Calculated properties

According to PBEsol, CuPt-ordered Ga₂PAs (under biaxial strain of +1% in the (0001) plane, other dimensions fixed) has an E(ε) − E(0) of 2.060 meV/atom and a half-trace of the in-plane stress tensor (compression negative) of 1.844 GPa. At the r2SCAN level, Heusler Co₂NbAl [Fm3̄m] shows a G-modulus of 111 GPa, a Young's modulus of 281 GPa, a transverse contraction ratio of 0.27, a density ρ of 7.55 g/cm³, a bulk modulus under hydrostatic loading of 201 GPa and a universal anisotropy index A^U of 0.29. At the HSE06 level, Li2Hg(HF2)F4 [C2/m] shows a computed bandgap energy of 2.27 eV. At the r²SCAN+rVV10 shifted to the HSE06 gap level, C15H11IO2S [P-1] shows a long-wavelength limit of the optical refractive index n∞ of 1.92, an electronic dielectric constant of 3.68, a n at 589 nm of 2.01, a birefringence Δn at long wavelengths of 0.547, a birefringence value (Δn) at λ = 589 nm of 0.684 and a νd of 12. At the PBE0 level, orthorhombic Sc₄P₂SbAsO₁₆ [Immm] shows a computed bandgap energy of 3.54 eV. According to r²SCAN+D3(BJ), trigonal Sn₃SeS₅ [P3m1] has an average electron effective mass of 0.44 m₀. At the r²SCAN+rVV10 level, the rhombohedral Y₂SiTe(101̄7) surface [R3̄m] shows a work function φ of 4.28 eV. At the r²SCAN+rVV10 level, monoclinic C₄H₈MoNO₃S₂ [P2₁] shows a ⟨q_Bader⟩(N) of -1.16 e, a ⟨q_Bader⟩(H) of 0.17 e, a ⟨q_Bader⟩(Mo) of 1.89 e, a ⟨q_Bader⟩(C) of 0.58 e, a ⟨q_Bader⟩(O) of -1.08 e and a ⟨q_Bader⟩(S) of -0.58 e. At the r2SCAN level, monoclinic CsKBiO₃ [C2/c] shows a ⟨q_Bader⟩(Cs) of 0.84 e, a ⟨q_Bader⟩(K) of 0.83 e, a ⟨q_Bader⟩(Bi) of 2.04 e and a ⟨q_Bader⟩(O) of -1.24 e. According to r²SCAN+rVV10 with HSE06 band edges, Sn(100) on BeAl2O4(100) (olivine structure) has an electron injection barrier of 4.97 eV. According to r2SCAN, hexagonal Sc₆RuTe₂ [P6̄2m] has a wavelength of the dip in reflectivity of 530 nm and a R at the reflectance dip of 38 %. According to r²SCAN + SOC, electrons in CaGaTaO5 [C2/c] has a highest power factor normalised by the relaxation time at 300 K of 7.7 ×10¹⁰ W/(m K² s), a highest power factor normalised by the relaxation time at 600 K of 23 ×10¹⁰ W/(m K² s) and a highest power factor normalised by the relaxation time at 900 K of 39 ×10¹⁰ W/(m K² s). According to r2SCAN, monoclinic NaNd₂IrO₆ [P2₁/c] (300 K) has an intragrain lattice thermal conductivity along a for a grain size of 100 nm of 2.1 W m-1 K-1, a phonon thermal conductivity in the b direction inside one 100 nm grain of 2.4 W m-1 K-1 and a lattice contribution to the thermal conductivity along c within one grain of size 100 nm of 2.1 W m-1 K-1. At the PBEsol+U level, Ba6Ru2ON6 [R-3] (remark: without LO-TO splitting) shows a highest phonon wavenumber at q = 0 (without LO–TO splitting) of 752 1/cm. At the rev-vdW-DF2 level, K2NiF4-type Ca₂SiO₄ ([001]–[100] shear strain: +4.5%) shows a softest optical mode frequency at q = 0 (negative if unstable) of 196.3 1/cm. According to PBEsol, orthorhombic V₂Ni₃ [Cmcm] (remark: without LO-TO splitting) has a highest phonon wavenumber at q = 0 (without LO–TO splitting) of 294 1/cm. According to r2SCAN, half-Heusler ErAuSn [F-43m] (remark: 4f levels left out) has a distance to the convex hull of 0.0 meV/atom, a density ρ of 10.96 g/cm³ and a ΔHf (incl. SOC) of -0.966 eV/atom. At the OFR2 level, Ti at the vanadium position (Ti_V) in tetragonal Ba₂V₂O₅ [P4/mmm] (1/8 substitution) (remark: doubtful: the cells may be in different spin or electronic states, so their differences needn't come from the stated change) shows a total spin moment ms of the cell of 12.85 μB. According to r²SCAN+rVV10 with HSE06 band edges, the α-W(110)/β-Zr₂N₂S(0001) interface (remark: this method failed a lab check: a barrier's change between two metals on one substrate) has an electron injection barrier of -0.17 eV and a hole injection barrier of 1.60 eV. At the r²SCAN+rVV10 level, a trigonal Pd₃P₂S₈(0001)/trigonal BiPO₄(0001) junction shows a work of separation of 0.296 J m⁻², a smallest cross-interface atomic separation of 2.97 angstrom and a dipole potential step across the interface of -0.505 eV. According to r²SCAN+rVV10, non-crystalline (ZnO)₀.₅(GeO₂)₀.₂(WO₃)₀.₂(MgO)₀.₁ (remark: a learned potential made the glass) has a density ρ of 5.417 g/cm³, a Young's modulus of 67.4 GPa, an average coordination number of the cations of 4.55, a mean bond distance of 1.915 angstrom and an energy of formation of -1.95 eV/atom. At the r2SCAN level, orthorhombic Hf₃S [Cmcm] shows an unscreened intraband plasma energy of 3.14 eV, a minimum Drude plasma frequency over polarization directions of 2.64 eV, a lowest bulk plasmon energy of 20.13 eV, an absorptance averaged over the solar spectrum in the opaque limit of 44 %, a visible transmittance T_vis at a film thickness of 10 nm of 19 % and a width of the hyperbolic frequency range of 0.00 eV. At the r2SCAN level, V4GaAl4 [I4/mmm] shows a G-modulus of 80.1 GPa, a Young's modulus of 193 GPa, a transverse contraction ratio of 0.21, a density ρ of 4.79 g/cm³, a bulk modulus under hydrostatic loading of 110 GPa and a universal anisotropy index A^U of 0.40. According to r²SCAN+rVV10, monoclinic Tl₂ZrSe₃ [P2₁/m] has a linear pressure coefficient of Eg of -127 meV/GPa, a computed change in band gap per unit volumetric strain of 4.43 eV, a computed dE_g^dir/d ln V of 4.40 eV and a bulk modulus under hydrostatic loading of 34.9 GPa.